Computed values

[r2SCAN+rVV10, against HSE06's band edges] zinc-blende ZnSe (F-43m), Cu on Zn's site: Cu acceptor binding energy measured from the VBM = 1.09 eV, deepest defect level measured from the nearest band edge = 1.09 eV